Q: What does Boltzmann equation in r2SCAN+U give for orthorhombic MgNiTiO(PO4)2 (space group Pnma)?
A: The coherence fraction κC/κL at room temperature (r2SCAN+U, BTE) is 36.66 % and the mean phonon Γ/ω at room temperature (r2SCAN+U BTE) is 4.14 %.